First-principles data

formula  space group  theory  result
lanthanum zirconium germanide (LaZr2Ge)  #63  PBEsol  unit cell volume 383.9 Å³; number of formula units Z 4
Sb3Te7  R-3m  r2SCAN+rVV10  unit cell volume (hexagonal axes) 1936 Å³; number of formula units Z 6; volume per atom 32.26 Å³
CaF2  Fm-3m  AFQMC  unit cell volume (12 atoms) 161.6 Å³
VPt3  P63/mmc  r2SCAN  unit cell volume 117.8 Å³; number of formula units Z 2; volume per atom 14.73 Å³
cesium lead uranium selenide (Cs3PbU3Se8)  #166  r2SCAN+rVV10  unit cell volume (hexagonal axes) 1580 Å³; number of atoms in the cell 45
As4In5Sb  #119  MACE-MPA-0+D3(BJ) (machine-learned potential)  unit cell volume 598.1 Å³; number of formula units Z 2
MgNb2O4  Pnnm  r2SCAN+rVV10  unit cell volume (Z = 2) 154.7 Å³
cadmium scandium oxide (CdSc2O)  #160  LDA  unit cell volume (hexagonal axes) 187.4 Å³; number of atoms in the cell 12; volume per atom 15.61 Å³